Compound; Symmetry; Theory; Remark; Result
Ta2PtAl3; P63/mmc; EAM (force field); doubtful: it relaxed to a cell whose proportions differ from the given one's by over 8%; unit cell volume (12 atoms) 202.4 Å³
In2YAlN4; I-4; r²SCAN; -; volume of the unit cell (Z = 2) 235.3 Å³
tetragonal TiZr2Ru; I4/mmm; r²SCAN; -; volume of the unit cell (16 atoms) 298.5 Å³
tetragonal Mg5Mo2O8; I4/mmm; r2SCAN+U; -; volume of the conventional unit cell (30 atoms) 311.1 Å³
monoclinic La4AgAuCu2Se8; P2; PET-OMat-S (machine-learned potential); -; unit-cell volume (Z = 1) 398.6 Å³
olivine MgFeSiO4; -; r2SCAN+U; -; "volume of the unit cell 298.2 Å³; number of atoms in the cell 28"
cubic Sr2OsH6; Fm-3m; PBE; -; "unit cell volume 448.9 Å³; number of atoms in the cell 36; volume per atom 12.47 Å³"
monoclinic MoSi2O6; C2/c; r2SCAN+U; -; "unit cell volume 442.4 Å³; number of atoms in the cell 36; volume per atom 12.29 Å³"